Simulation summary

InGaPAs in P2221, Sb substituting for As, 1 in 8
functional: HSE06
remark: doubtful: it includes the strain energy of another functional's geometry
energy of substitution: 0.63 eV

Ag3CuLa3 in Imm2, No. 44
functional: r2SCAN
modulus of rigidity (G): 12.5 GPa
modulus of elasticity: 34.9 GPa
Poisson's ratio σ: 0.39
density ρ: 7.27 g/cm³
B: 50.7 GPa
universal anisotropy: 0.75